YInO3 (space group P63cm), temperature: 300, carriers: electrons, doping: 19; r2SCAN; longitudinal modulus, as AMSET was given it 244 GPa
Zn2Ni3O8 (space group C2/m); strained cells' stresses (r2SCAN+U); longitudinal modulus, as AMSET was given it 248 GPa